With r²SCAN, we obtain for orthorhombic lithium selenogallate (remark: signs depend on the cell's orientation) a linear electro-optic coefficient r$_{33}$ of -2.38 pm/V, a linear electro-optic coefficient r$_{23}$ of 1.09 pm/V, a linear electro-optic coefficient r$_{51}$ of 1.08 pm/V, a linear electro-optic coefficient r$_{42}$ of 1.06 pm/V and a linear electro-optic coefficient r$_{13}$ of 1.05 pm/V.

Calculations on tetragonal carbon diselenide [P4$_2$/mnm] (external pressure of 3 GPa) with PET-MAD-S 1.6+D3(BJ) (machine-learned potential) yield a volume per atom of 24 Å³/atom.

With r2SCAN+rVV10 with HSE06 band edges, we obtain for trigonal SiO$_2$(01-11) on top of AlInAs$_2$(100) [zincblende (110)] a hole barrier from SiO$_2$ into AlInAs$_2$ of -3.55 eV and an electron barrier from AlInAs$_2$ into SiO$_2$ of 2.91 eV.

Calculations on the (11-20) surface of Cu2ZrSn [P63/mmc] with r²SCAN yield an electron work function of 4.6 eV.

With r2SCAN+U+rVV10, we obtain for monoclinic V$_3$Tl$_2$Br$_8$ [C2/m] an electric field gradient V$_{zz}$ at Tl of -11.0 ×10²¹ V/m² and an electric field gradient asymmetry η at the thallium nucleus of 0.03.

Calculations on Li2CdSn [F-43m] with r²SCAN yield a modulus of rigidity of 27.5 GPa, a Young modulus of 67.9 GPa, a Poisson ratio of 0.24, a density ρ of 5.25 g/cm^3, a bulk modulus under hydrostatic loading of 42.8 GPa and a universal anisotropy index A^U of 3.2.

With r2SCAN shifted to the HSE06 gap, we obtain for monoclinic HfNpLi$_2$O$_6$ [P2$_1$/c] a direct absorption onset at α = 1 μm⁻¹ of 4.61 eV, a computed optical absorption onset relative to E$_g$ of 0.67 eV, a direct absorption onset at α = 10 μm⁻¹ of 4.80 eV, an α at 589 nm (direct transitions only) of 0.00 per μm and an ideal solar cell efficiency for a 0.5 μm thick absorber with direct absorption only of 0.0 %.

Calculations on orthorhombic RhZr$_2$Ge [Pmc2$_1$] with r²SCAN yield an Im ε$_{inter}$ at ħω = 3 eV of 16 and an Im ε$_{inter}$ at ħω = 5 eV of 11.

With r2SCAN+rVV10, we obtain for monoclinic PuPaBr$_6$ [C2/m] a plasma frequency ω$_p$ of 0.53 eV, a root-mean-square Fermi velocity of 0.94 ×10⁵ m/s, a ρ$_{0λ}$ product of 186 ×10⁻¹⁶ Ω m², a smallest principal plasma frequency of 0.11 eV, a Drude plasma energy (maximum over directions) of 0.91 eV and a best-axis ρλ of 66.1 ×10⁻¹⁶ Ω m².

Calculations on monoclinic Au$_3$Ir$_4$Fe$_2$ [C2/m] with MGGAC yield a total magnetic moment per atom of 1.0 Bohr magnetons per atom.

Calculations on γ-CuTi-type AgTi (uniaxial strain ∥ [110]: +1.6%) with EAM (force field) yield a lowest Γ-point phonon frequency excluding acoustic modes (imaginary reported as negative) of 80.85 cm^-1.

Calculations on orthorhombic SnIn$_5$Sr$_6$ [Cmmm] with r²SCAN yield a real part of the dielectric function at 633 nm of -8.4 and an imaginary part of the dielectric constant at a wavelength of 633 nm of 9.9.

Calculations on tetragonal SnLaTe [I4/mmm] with r2SCAN+rVV10 yield a real part of the dielectric function at 633 nm of 3.2 and an imaginary part of the dielectric constant at a wavelength of 633 nm of 5.6.

With HSE06, we obtain for tetragonal C$_{25}$H$_{20}$Cl$_4$O$_8$S$_4$Si [I-4] a computed band gap E$_g$ of 4.0 eV.

Calculations on Co substituting for Cu in Ca2Pt3Cu [R-3m] (1 in 4) with PBEsol yield a substitution energy of 0.5 eV.

With PBEsol, we obtain for Cd2TaN3 [C2/m] (+1.6% uniaxial strain along [100]) a volume per atom of 12 Å³/atom.